Computed values

Cs2Cu3PuCl12 (C2/m, #12) by r2SCAN+U+rVV10 → volume of the unit cell (36 atoms) 1044 Å³
Ag2LaPtGa (I4mm, #107) by PET-MAD-S 1.6 (machine-learned potential) → conventional cell volume 206.2 Å³, number of atoms in the cell 10
zinc-blende GaSb (F-43m, #216) by DFT-PBEsol → volume of the unit cell 228.6 Å³, number of formula units Z 4
Zr3Ni4Si2Ge2 (Cm, #8) by SG4 → conventional cell volume (Z = 2) 315.6 Å³, volume per atom 14.35 Å³
Li2BaSiO4 (I-42m, #121) by DFT-HSE06 → unit-cell volume (Z = 2) 197.0 Å³, volume per atom 12.31 Å³
PbSnSe2 (R-3m) by PET-OMAD-S (machine-learned potential) → volume of the conventional unit cell (hexagonal axes, 12 atoms) 328.6 Å³
CsSnI2Cl (Pnma, #62) by r2SCAN+rVV10 → unit-cell volume 823.8 Å³, number of formula units Z 4
Hf3Zr2TiAg6 (Cmm2, #35) by DFT-HSE06 → conventional cell volume (Z = 2) 463.9 Å³, volume per atom 19.33 Å³
Cu2Zr2O5 (P-1, #2) by DFT-r2SCAN → conventional cell volume 856.8 Å³, number of atoms in the cell 72, volume per atom 11.90 Å³
Mg3Zr2TiN6 (C2/m, #12) by MACE-MPA-0 (machine-learned potential) → unit-cell volume 266.8 Å³, number of atoms in the cell 24
Zn2Si (R-3m, #166) by DFT-HSE06 → unit cell volume (hexagonal axes) 299.8 Å³, number of atoms in the cell 18
KNaCuP2O7 (P21/c, #14) by DFT-r2SCAN → unit cell volume (Z = 4) 658.6 Å³